We ran r²SCAN+rVV10 and r²SCAN on CsI2Br (Pnma) and found that its Froehlich coupling parameter of the electron polaron is 4.14, its electron polaron stabilization energy is 54 meV, its electron effective mass including polaronic renormalisation is 3.9 m_e, its valence-band Fröhlich constant is 8.22 and its average longitudinal optical (LO) phonon energy is 12 meV.
When Ba2Mg3F10 (C2/m) is calculated with DFT-r2SCAN, the Froehlich coupling parameter of the electron polaron is 4.61, the electron polaron stabilization energy is 209 meV, the electron effective mass including polaronic renormalisation is 1.7 m_e and the average longitudinal optical (LO) phonon energy is 42 meV.
We ran DFT-r2SCAN on K2Be2Si6O15 (Cmc21) and found that its Froehlich coupling parameter of the electron polaron is 2.78, its electron polaron stabilization energy is 190 meV, its electron effective mass including polaronic renormalisation is 0.96 m_e, its valence-band Fröhlich constant is 7.40 and its average longitudinal optical (LO) phonon energy is 66 meV.